Simulation summary

PET-OMAD-S (machine-learned potential) predicts that zinc antimonide (Zn₃Sb₂) [#167] has a relative total energy (C2/m phase taken as zero) of 42.58 meV atom⁻¹.